Simulation summary

Within G0W0@r2SCAN, YAl (Cmcm, #63) is found to have an inelastic lifetime τ of 2 eV electrons in the G0W0 approximation of 3.7 fs, a G0W0 electron inelastic mean free path at 2 eV of 1.7 nm, a G0W0 electron inelastic mean free path at 5 eV of 0.5 nm, a quasihole lifetime at 2 eV from one-shot GW of 1.8 fs and an inelastic mean free path (IMFP) of 2 eV holes from G₀W₀ of 1.0 nm.

Rb6PdH2 (C2/m, #12) (start: r²SCAN) was studied in G0W0@r2SCAN, where its inelastic lifetime τ of 2 eV electrons in the G0W0 approximation equals 1.8 fs, its G0W0 electron inelastic mean free path at 2 eV equals 0.6 nm and its G0W0 electron inelastic mean free path at 5 eV equals 0.2 nm.

Within G0W0@r2SCAN, Li3Cu4Al2 (P-3m1) is found to have an inelastic lifetime τ of 2 eV electrons in the G0W0 approximation of 9.5 fs, a G0W0 electron inelastic mean free path at 2 eV of 10.0 nm, a G0W0 electron inelastic mean free path at 5 eV of 2.28 nm, a quasihole lifetime at 2 eV from one-shot GW of 10.1 fs and an inelastic mean free path (IMFP) of 2 eV holes from G₀W₀ of 4.0 nm.

Ti4V3 (R-3m, #166) (start: r²SCAN) was studied in G0W0@r2SCAN, where its inelastic lifetime τ of 2 eV electrons in the G0W0 approximation equals 4.7 fs, its G0W0 electron inelastic mean free path at 2 eV equals 0.7 nm, its quasihole lifetime at 2 eV from one-shot GW equals 2.6 fs, its inelastic mean free path (IMFP) of 2 eV holes from G₀W₀ equals 0.6 nm and its G0W0 electron inelastic mean free path at 5 eV equals 0.5 nm.

Within G0W0@r2SCAN, AgCd3 (Pm-3m, #221) is found to have an inelastic lifetime τ of 2 eV electrons in the G0W0 approximation of 11.9 fs, a G0W0 electron inelastic mean free path at 2 eV of 20.9 nm, a G0W0 electron inelastic mean free path at 5 eV of 5.3 nm, a quasihole lifetime at 2 eV from one-shot GW of 11.8 fs and an inelastic mean free path (IMFP) of 2 eV holes from G₀W₀ of 15.3 nm.

ScSe2S (Cmcm, #63) was studied in G0W0@r2SCAN (remark: a lower bound), where its inelastic lifetime τ of 2 eV electrons in the G0W0 approximation equals 32.9 fs and its G0W0 electron inelastic mean free path at 2 eV equals 11.1 nm.

BiScSe2 (R-3m, #166) was studied in G0W0@r2SCAN, where its inelastic lifetime τ of 2 eV electrons in the G0W0 approximation equals 17.2 fs, its G0W0 electron inelastic mean free path at 2 eV equals 6.7 nm, its G0W0 electron inelastic mean free path at 5 eV equals 1.7 nm, its quasihole lifetime at 2 eV from one-shot GW equals 17.2 fs and its inelastic mean free path (IMFP) of 2 eV holes from G₀W₀ equals 5.8 nm.

AlGe2 (Pmma, #51) (start: r²SCAN) was studied in G0W0@r2SCAN, where its inelastic lifetime τ of 2 eV electrons in the G0W0 approximation equals 17.3 fs, its G0W0 electron inelastic mean free path at 2 eV equals 11.2 nm, its quasihole lifetime at 2 eV from one-shot GW equals 12.8 fs, its inelastic mean free path (IMFP) of 2 eV holes from G₀W₀ equals 7.5 nm and its G0W0 electron inelastic mean free path at 5 eV equals 2.5 nm.